r²SCAN+U run on AgMnO2 in Cmcm, #63 finished: volume of the conventional unit cell (16 atoms) = 201.9 Å³, volume per atom = 12.62 Å³
DFT (r2SCAN) run on SbSeI (antimony selenoiodide) in Pnma, #62 finished: volume of the conventional unit cell (12 atoms) = 406.9 Å³
PET-OMat-S (machine-learned potential) run on SrCaBr2 in R-3m, #166 finished: volume of the conventional unit cell (hexagonal axes) = 513.9 Å³, number of formula units Z = 3
DFT-PBE run on GaAlNP in P3m1, #156 finished: volume of the conventional unit cell (8 atoms) = 125.6 Å³, volume per atom = 15.70 Å³
PET-MAD-S 1.6 (machine-learned potential) run on TiNb2Al9 in Fmmm finished: volume of the conventional unit cell (Z = 4) = 753.2 Å³
PBE+U run on Tl2Fe2O3 in P2_1/c, #14 finished: volume of the conventional unit cell (Z = 2) = 234.8 Å³
PET-OMat-S (machine-learned potential) run on CaLuScTe2Se2 in P2/m, #10 finished: volume of the conventional unit cell (7 atoms) = 208.0 Å³
DFT (r2SCAN) run on MoN2 (molybdenum dinitride) in P-6m2, #187 finished: volume of the conventional unit cell = 28.45 Å³, number of atoms in the cell = 3, volume per atom = 9.484 Å³
SevenNet-l3i5 (machine-learned potential) run on Ca2Cu3O5 in Cmmm finished: volume of the conventional unit cell (20 atoms) = 242.4 Å³
DFT-PBEsol run on Al4CO4 (aluminum tetraoxycarbide) in Cmc2_1, #36 finished: volume of the conventional unit cell = 449.2 Å³, number of formula units Z = 4, volume per atom = 12.48 Å³
N12 run on Zn3GeN in Pm-3m, #221 finished: volume of the conventional unit cell = 69.78 Å³, number of formula units Z = 1
DFT-PBE run on TiZn in R-3m, #166 finished: volume of the conventional unit cell (hexagonal axes) = 96.00 Å³, number of atoms in the cell = 6, volume per atom = 16.00 Å³
DFT-PBEsol run on Nb2TiCrN4 in Imma, #74 finished: volume of the conventional unit cell (32 atoms) = 310.8 Å³
DFT-PBEsol run on NaSnSb in P6_3mc, #186 finished: volume of the conventional unit cell (6 atoms) = 186.0 Å³
DFT (r2SCAN) run on LaNi7Pt48Zn7Al in F-43m finished: volume of the conventional unit cell = 3804 Å³, number of formula units Z = 4
DFT (r2SCAN) run on Li2ScRuO6 in Fm-3m finished: volume of the conventional unit cell (40 atoms) = 474.9 Å³
DFT (r2SCAN) run on NaAgCu2Se2 in P-3m1, #164 finished: volume of the conventional unit cell = 112.9 Å³, number of formula units Z = 1
r²SCAN+rVV10 run on FeAl2O4 (iron aluminate) in I4_1/amd, #141 finished: volume of the conventional unit cell (Z = 4) = 267.7 Å³
SCAN run on Cs2AgBiCl6 double perovskite in Fm-3m finished: volume of the conventional unit cell = 1251 Å³, number of atoms in the cell = 40
MACE-MPA-0 (machine-learned potential) run on Pt2NiAuAl6 in P3m1, #156 finished: volume of the conventional unit cell = 158.7 Å³, number of formula units Z = 1
PET-OMAD-S (machine-learned potential) run on Sc2SbSe in P4/mmm, #123 finished: volume of the conventional unit cell (4 atoms) = 88.82 Å³
r²SCAN+U run on Li2NiMn(PO4)2 in P2_1/m, #11 finished: volume of the conventional unit cell = 288.4 Å³, number of atoms in the cell = 28
DFT (r2SCAN) run on W2NiC2 in P63/mmc finished: volume of the conventional unit cell (Z = 2) = 112.5 Å³, volume per atom = 11.25 Å³
PET-OMAD-S (machine-learned potential) run on Ca3S2Se in Immm, #71 finished: volume of the conventional unit cell (12 atoms) = 279.3 Å³
PET-OMat-S (machine-learned potential) run on MgScSe2 in R-3m finished: volume of the conventional unit cell (hexagonal axes, 12 atoms) = 249.5 Å³
DFT-PBE run on Ag3Zn3Sn2 in Pmm2, #25 finished: volume of the conventional unit cell = 154.5 Å³, number of atoms in the cell = 8
DFT (r2SCAN) run on ScMn5Ga7 in Imm2, #44 finished: volume of the conventional unit cell (Z = 2) = 398.8 Å³
DFT (r2SCAN) run on KZn4SbO7 in P63mc finished: volume of the conventional unit cell = 324.5 Å³, number of formula units Z = 2, volume per atom = 12.48 Å³
SG4 run on LaPt4Pd in P-6m2, #187 finished: volume of the conventional unit cell (Z = 1) = 108.6 Å³
DFT (r2SCAN) run on PdSn2 in Pm-3m, #221 finished: volume of the conventional unit cell = 268.4 Å³, number of atoms in the cell = 12
vdW-DF-cx run on CrOCl (chromium(III) oxychloride) in Pmmn, #59 finished: volume of the conventional unit cell = 95.22 Å³, number of formula units Z = 2, volume per atom = 15.87 Å³
DFT-PBEsol run on MoRuIrO6 in P3m1, #156 finished: volume of the conventional unit cell = 85.82 Å³, number of formula units Z = 1